magnetite (Fe3O4) (Fd-3m)
functional: HSEsol
net magnetic moment: 4.00 μB per formula unit

Ti7MoN8 (Fm-3m)
functional: DFT (PBEsol)
total magnetic moment: 0.00 μB per formula unit

MoBr₂Cl (Pmmn)
functional: r²SCAN+rVV10
magnetic moment per formula unit: 0.00 μB

Sc₂TcZn (Fm-3m)
functional: r2SCAN meta-GGA
magnetic moment per formula unit: 0.00 μB

CaNb₂B₆ (P6/mmm)
functional: DFT (PBE)
total spin moment: 0.00 μB per formula unit

NdCuSn₃ (I4mm)
functional: LDA+U
remark: not the ground state; doubtful: the cell isn't fully relaxed
total magnetic moment: 3.98 μB/formula unit

Cu₂ZnSiTeSe₃ (Cm)
functional: r²SCANh
net magnetic moment per formula unit: 0.00 μB

TiCu₂Al₂ (I4/mmm)
functional: r2SCAN meta-GGA
remark: another spin order may be lower
total spin moment per formula unit: 0.84 μB

TiReSSe₃ (P3m1)
functional: BEEF-vdW
remark: another spin order may be lower
net magnetic moment: 0.87 μB per formula unit

La2MnFeO6 (Fm-3m)
functional: DFT (PBE)
remark: another spin order may be lower
total spin moment: 7.0 μB/formula unit

Co₂Ti₂SiGe (P-6m2)
functional: DFT (PBE)
remark: another spin order may be lower
total magnetic moment per formula unit: 2.64 μB

Ir₃Sn (I4/mmm)
functional: r2SCAN meta-GGA
total magnetic moment per formula unit: 0.00 μB

CoFe₃B₄ (Pm)
functional: DFT (PBEsol)
remark: other calculations of this phase find no net moment
net magnetic moment per formula unit: 3.38 μB

Ba₂CaAl₃Ge₃ (P6₃/mmc)
functional: r2SCAN meta-GGA
total magnetic moment per formula unit: 0.00 μB

LuScN₂ (P4/mmm)
functional: HSE06 hybrid DFT
total spin moment per formula unit: 0.00 μB

La₂In₂I (P6₃/mmc)
functional: DFT (PBE)
magnetic moment: 0.00 μB per formula unit